| Formula | Symmetry | System | Functional | Remark | Result |
|---|---|---|---|---|---|
| elpasolite Rb2NaYF6 | Fm-3m | holes | r2SCAN + spin-orbit coupling | The holes are so heavy that they may hop rather than move in bands, which the calculation assumes | Seebeck coefficient at 900 K (doping 1e+18 per cm³) 910 μV/K; Seebeck coefficient at 900 K (doping 1e+19 per cm³) 712 μV/K; Seebeck coefficient at 900 K (doping 1e+20 per cm³) 514 μV/K; Seebeck coefficient at 900 K (doping 1e+21 per cm³) 315 μV/K |
| rhombohedral beta-CuSCN | - | n-type conduction | r2SCAN + spin-orbit coupling | - | Seebeck coefficient at 900 K (doping 1e+18 per cm³) -831 μV/K; Seebeck coefficient at 900 K (doping 1e+19 per cm³) -633 μV/K; Seebeck coefficient at 900 K (doping 1e+20 per cm³) -434 μV/K; Seebeck coefficient at 900 K (doping 1e+21 per cm³) -237 μV/K |
| Cl4 Cs2 Yb1 | I4/mmm | n-type conduction | r2SCAN + spin-orbit coupling | The undoped crystal's own electrons and holes change the coefficient by 10 μV/K or more up to 10¹⁹ per cm³ at 600 K and up to 10²⁰ at 900 K, and the second set's often at heavier doping and lower temperature too. Those values hang on the gap, and on giving electrons and holes the same relaxation time. r2SCAN usually makes a gap too narrow | Seebeck coefficient at 900 K (doping 1e+18 per cm³) -193 μV/K; Seebeck coefficient at 900 K (doping 1e+19 per cm³) -190 μV/K; Seebeck coefficient at 900 K (doping 1e+20 per cm³) -162 μV/K; Seebeck coefficient at 900 K (doping 1e+21 per cm³) -72 μV/K |
| Cu2 O3 Si1 | Cmc2_1 | hole transport | HSE06 + spin-orbit coupling | - | Seebeck coefficient at 900 K (doping 1e+18 per cm³) 810 μV/K; Seebeck coefficient at 900 K (doping 1e+19 per cm³) 612 μV/K; Seebeck coefficient at 900 K (doping 1e+20 per cm³) 416 μV/K; Seebeck coefficient at 900 K (doping 1e+21 per cm³) 232 μV/K |
| O3 Pd1 Se1 | P2_1/m | hole transport | HSE06 + spin-orbit coupling | - | Seebeck coefficient at 900 K (doping 1e+18 per cm³) 760 μV/K; Seebeck coefficient at 900 K (doping 1e+19 per cm³) 561 μV/K; Seebeck coefficient at 900 K (doping 1e+20 per cm³) 364 μV/K; Seebeck coefficient at 900 K (doping 1e+21 per cm³) 176 μV/K |
| hexagonal GeSb2Te4 | R-3m | n-type conduction | HSE06 + spin-orbit coupling | - | Seebeck coefficient at 900 K (doping 1e+19 per cm³) -141 μV/K; Seebeck coefficient at 900 K (doping 1e+20 per cm³) -204 μV/K; Seebeck coefficient at 900 K (doping 1e+21 per cm³) -135 μV/K |
| TlBSe3 | Cc | holes | HSE06 + spin-orbit coupling | - | Seebeck coefficient at 900 K (doping 1e+18 per cm³) 670 μV/K; Seebeck coefficient at 900 K (doping 1e+19 per cm³) 472 μV/K; Seebeck coefficient at 900 K (doping 1e+20 per cm³) 276 μV/K; Seebeck coefficient at 900 K (doping 1e+21 per cm³) 105 μV/K |
| O9 P2 Ti2 | P-1 | n-type conduction | r2SCAN + spin-orbit coupling | The electrons are so heavy that they may hop rather than move in bands, which the calculation assumes | Seebeck coefficient at 900 K (doping 1e+18 per cm³) -889 μV/K; Seebeck coefficient at 900 K (doping 1e+19 per cm³) -691 μV/K; Seebeck coefficient at 900 K (doping 1e+20 per cm³) -493 μV/K; Seebeck coefficient at 900 K (doping 1e+21 per cm³) -294 μV/K |
| Cd1 Ge1 Sr1 | Pnma | n-type conduction | HSE06 + spin-orbit coupling | - | Seebeck coefficient at 900 K (doping 1e+18 per cm³) -42 μV/K; Seebeck coefficient at 900 K (doping 1e+19 per cm³) -45 μV/K; Seebeck coefficient at 900 K (doping 1e+20 per cm³) -67 μV/K; Seebeck coefficient at 900 K (doping 1e+21 per cm³) -91 μV/K |
| O9 Rh1 V3 | C2/c | n-type conduction | HSE06 + spin-orbit coupling | - | Seebeck coefficient at 900 K (doping 1e+18 per cm³) -714 μV/K; Seebeck coefficient at 900 K (doping 1e+19 per cm³) -516 μV/K; Seebeck coefficient at 900 K (doping 1e+20 per cm³) -322 μV/K; Seebeck coefficient at 900 K (doping 1e+21 per cm³) -145 μV/K |
| Ba2 Se3 Te1 | Immm | n-type conduction | HSE06 + spin-orbit coupling | - | Seebeck coefficient at 900 K (doping 1e+18 per cm³) -8 μV/K; Seebeck coefficient at 900 K (doping 1e+19 per cm³) -8 μV/K; Seebeck coefficient at 900 K (doping 1e+20 per cm³) -6 μV/K; Seebeck coefficient at 900 K (doping 1e+21 per cm³) -2 μV/K |
| BaYGe4N7 | P63mc | electrons | HSE06 + spin-orbit coupling | - | Seebeck coefficient at 900 K (doping 1e+18 per cm³) -472 μV/K; Seebeck coefficient at 900 K (doping 1e+19 per cm³) -278 μV/K; Seebeck coefficient at 900 K (doping 1e+20 per cm³) -113 μV/K |
| δ-WO3 | - | hole transport | HSE06 + spin-orbit coupling | - | Seebeck coefficient at 900 K (doping 1e+18 per cm³) 857 μV/K; Seebeck coefficient at 900 K (doping 1e+19 per cm³) 659 μV/K; Seebeck coefficient at 900 K (doping 1e+20 per cm³) 461 μV/K; Seebeck coefficient at 900 K (doping 1e+21 per cm³) 265 μV/K |
| rock-salt NdN | - | hole transport | DFT-HSE06 | - | Seebeck coefficient at 900 K (doping 1e+18 per cm³) -33 μV/K; Seebeck coefficient at 900 K (doping 1e+19 per cm³) 388 μV/K; Seebeck coefficient at 900 K (doping 1e+20 per cm³) 346 μV/K; Seebeck coefficient at 900 K (doping 1e+21 per cm³) 181 μV/K |
| In1 P5 | Pmc2_1 | hole transport | r2SCAN + spin-orbit coupling | The undoped crystal's own electrons and holes change the coefficient by 10 μV/K or more up to 10¹⁸ per cm³ at 600 K and up to 10¹⁹ at 900 K, and the second set's often at heavier doping and lower temperature too. Those values hang on the gap, and on giving electrons and holes the same relaxation time. r2SCAN usually makes a gap too narrow. HSE06 gives these bands a gap of 0.90 eV | Seebeck coefficient at 900 K (doping 1e+18 per cm³) 72 μV/K; Seebeck coefficient at 900 K (doping 1e+19 per cm³) 390 μV/K; Seebeck coefficient at 900 K (doping 1e+20 per cm³) 296 μV/K; Seebeck coefficient at 900 K (doping 1e+21 per cm³) 122 μV/K |
| O8 Pd3 Sr2 | R-3m | hole transport | r2SCAN + spin-orbit coupling | The undoped crystal's own electrons and holes change the coefficient by 10 μV/K or more up to 10¹⁸ per cm³ at 600 K and up to 10¹⁹ at 900 K, and the second set's often at heavier doping and lower temperature too. Those values, of which some even have their sign reversed, hang on the gap, and on giving electrons and holes the same relaxation time. r2SCAN usually makes a gap too narrow. HSE06 gives these bands a gap of 2.35 eV | Seebeck coefficient at 900 K (doping 1e+18 per cm³) -71 μV/K; Seebeck coefficient at 900 K (doping 1e+19 per cm³) 223 μV/K; Seebeck coefficient at 900 K (doping 1e+20 per cm³) 357 μV/K; Seebeck coefficient at 900 K (doping 1e+21 per cm³) 173 μV/K |
| Ge1 Sn1 Te2 | R3m | n-type conduction | r2SCAN + spin-orbit coupling | The undoped crystal's own electrons and holes change the coefficient by 10 μV/K or more up to 10²⁰ per cm³ at 300 K, up to 10²⁰ at 600 K and up to 10²⁰ at 900 K, and the second set's often at heavier doping and lower temperature too. Those values hang on the overlap, and on giving electrons and holes the same relaxation time. r2SCAN can close a real gap. HSE06 gives these bands a gap of 0.05 eV | Seebeck coefficient at 900 K (doping 1e+18 per cm³) -92 μV/K; Seebeck coefficient at 900 K (doping 1e+19 per cm³) -100 μV/K; Seebeck coefficient at 900 K (doping 1e+20 per cm³) -149 μV/K; Seebeck coefficient at 900 K (doping 1e+21 per cm³) -107 μV/K |
| orthorhombic Ca2Si | Pnma | n-type conduction | r2SCAN + spin-orbit coupling | The undoped crystal's own electrons and holes change the coefficient by 10 μV/K or more up to 10¹⁸ per cm³ at 600 K and up to 10¹⁹ at 900 K, and the second set's often at heavier doping and lower temperature too. Those values hang on the gap, and on giving electrons and holes the same relaxation time. r2SCAN usually makes a gap too narrow. HSE06 gives these bands a gap of 0.71 eV | Seebeck coefficient at 900 K (doping 1e+18 per cm³) -232 μV/K; Seebeck coefficient at 900 K (doping 1e+19 per cm³) -356 μV/K; Seebeck coefficient at 900 K (doping 1e+20 per cm³) -224 μV/K; Seebeck coefficient at 900 K (doping 1e+21 per cm³) -106 μV/K |
| Ba7SrTi8O24 | I4mm | electrons | HSE06 + spin-orbit coupling | - | Seebeck coefficient at 900 K (doping 1e+18 per cm³) -665 μV/K; Seebeck coefficient at 900 K (doping 1e+19 per cm³) -467 μV/K; Seebeck coefficient at 900 K (doping 1e+20 per cm³) -272 μV/K; Seebeck coefficient at 900 K (doping 1e+21 per cm³) -99 μV/K |
| Ag1 Cu1 Ga2 Se4 | I-4 | n-type conduction | HSE06 + spin-orbit coupling | - | Seebeck coefficient at 900 K (doping 1e+18 per cm³) -372 μV/K; Seebeck coefficient at 900 K (doping 1e+19 per cm³) -187 μV/K; Seebeck coefficient at 900 K (doping 1e+20 per cm³) -66 μV/K |
| AgMg2GaSe4 | I-42m | electrons | r2SCAN + spin-orbit coupling | - | Seebeck coefficient at 900 K (doping 1e+18 per cm³) -421 μV/K; Seebeck coefficient at 900 K (doping 1e+19 per cm³) -230 μV/K; Seebeck coefficient at 900 K (doping 1e+20 per cm³) -86 μV/K |
| MgP2 | Cmce | electrons | r2SCAN + spin-orbit coupling | - | Seebeck coefficient at 900 K (doping 1e+18 per cm³) -488 μV/K; Seebeck coefficient at 900 K (doping 1e+19 per cm³) -305 μV/K; Seebeck coefficient at 900 K (doping 1e+20 per cm³) -177 μV/K |
| Ba2 F6 O1 Ti1 | Cc | hole transport | HSE06 + spin-orbit coupling | - | Seebeck coefficient at 900 K (doping 1e+18 per cm³) 792 μV/K; Seebeck coefficient at 900 K (doping 1e+19 per cm³) 594 μV/K; Seebeck coefficient at 900 K (doping 1e+20 per cm³) 395 μV/K; Seebeck coefficient at 900 K (doping 1e+21 per cm³) 197 μV/K |
| As2 Th1 | Pnma | n-type conduction | HSE06 + spin-orbit coupling | - | Seebeck coefficient at 900 K (doping 1e+18 per cm³) 34 μV/K; Seebeck coefficient at 900 K (doping 1e+19 per cm³) 32 μV/K; Seebeck coefficient at 900 K (doping 1e+20 per cm³) 3 μV/K; Seebeck coefficient at 900 K (doping 1e+21 per cm³) -63 μV/K |
| Ba1 Cu1 La1 Se3 | Cmcm | hole transport | HSE06 + spin-orbit coupling | - | Seebeck coefficient at 900 K (doping 1e+18 per cm³) 678 μV/K; Seebeck coefficient at 900 K (doping 1e+19 per cm³) 480 μV/K; Seebeck coefficient at 900 K (doping 1e+20 per cm³) 286 μV/K; Seebeck coefficient at 900 K (doping 1e+21 per cm³) 121 μV/K |
| Li3 Nb1 O4 | Pmn2_1 | hole transport | HSE06 + spin-orbit coupling | The holes are so heavy that they may hop rather than move in bands, which the calculation assumes | Seebeck coefficient at 900 K (doping 1e+18 per cm³) 931 μV/K; Seebeck coefficient at 900 K (doping 1e+19 per cm³) 733 μV/K; Seebeck coefficient at 900 K (doping 1e+20 per cm³) 535 μV/K; Seebeck coefficient at 900 K (doping 1e+21 per cm³) 337 μV/K |
| ilmenite-type CuVO3 | R-3 | hole transport | r2SCAN + spin-orbit coupling | The undoped crystal's own electrons and holes change the coefficient by 10 μV/K or more up to 10¹⁹ per cm³ at 600 K and up to 10²⁰ at 900 K, and the second set's often at heavier doping and lower temperature too. Those values, of which some even have their sign reversed, hang on the gap, and on giving electrons and holes the same relaxation time. r2SCAN usually makes a gap too narrow. HSE06 gives these bands a gap of 1.43 eV | Seebeck coefficient at 900 K (doping 1e+18 per cm³) -103 μV/K; Seebeck coefficient at 900 K (doping 1e+19 per cm³) -70 μV/K; Seebeck coefficient at 900 K (doping 1e+20 per cm³) 214 μV/K; Seebeck coefficient at 900 K (doping 1e+21 per cm³) 300 μV/K |
| Ca1 F6 Zn2 | P-31m | n-type conduction | r2SCAN + spin-orbit coupling | - | Seebeck coefficient at 900 K (doping 1e+18 per cm³) -559 μV/K; Seebeck coefficient at 900 K (doping 1e+19 per cm³) -362 μV/K; Seebeck coefficient at 900 K (doping 1e+20 per cm³) -176 μV/K |
| alpha-HgS | - | hole transport | r2SCAN + spin-orbit coupling | - | Seebeck coefficient at 900 K (doping 1e+18 per cm³) 761 μV/K; Seebeck coefficient at 900 K (doping 1e+19 per cm³) 563 μV/K; Seebeck coefficient at 900 K (doping 1e+20 per cm³) 365 μV/K; Seebeck coefficient at 900 K (doping 1e+21 per cm³) 172 μV/K |
| As4 In2 Mg1 Sn1 | I-42m | hole transport | r2SCAN + spin-orbit coupling | The undoped crystal's own electrons and holes change the coefficient by 10 μV/K or more up to 10¹⁸ per cm³ at 600 K and up to 10¹⁹ at 900 K, and the second set's often at heavier doping and lower temperature too. Those values hang on the gap, and on giving electrons and holes the same relaxation time. r2SCAN usually makes a gap too narrow. HSE06 gives these bands a gap of 0.85 eV | Seebeck coefficient at 900 K (doping 1e+18 per cm³) 95 μV/K; Seebeck coefficient at 900 K (doping 1e+19 per cm³) 445 μV/K; Seebeck coefficient at 900 K (doping 1e+20 per cm³) 271 μV/K; Seebeck coefficient at 900 K (doping 1e+21 per cm³) 120 μV/K |
| Ba4 In6 O13 | Iba2 | n-type conduction | r2SCAN + spin-orbit coupling | The undoped crystal's own electrons and holes change the coefficient by 10 μV/K or more up to 10¹⁸ per cm³ at 900 K, and the second set's often at heavier doping and lower temperature too. Those values hang on the gap, and on giving electrons and holes the same relaxation time. r2SCAN usually makes a gap too narrow. HSE06 gives these bands a gap of 1.65 eV | Seebeck coefficient at 900 K (doping 1e+18 per cm³) -456 μV/K; Seebeck coefficient at 900 K (doping 1e+19 per cm³) -284 μV/K; Seebeck coefficient at 900 K (doping 1e+20 per cm³) -117 μV/K |
| B4 O7 Pb1 | Pmn2_1 | n-type conduction | HSE06 + spin-orbit coupling | - | Seebeck coefficient at 900 K (doping 1e+18 per cm³) -621 μV/K; Seebeck coefficient at 900 K (doping 1e+19 per cm³) -424 μV/K; Seebeck coefficient at 900 K (doping 1e+20 per cm³) -232 μV/K; Seebeck coefficient at 900 K (doping 1e+21 per cm³) -75 μV/K |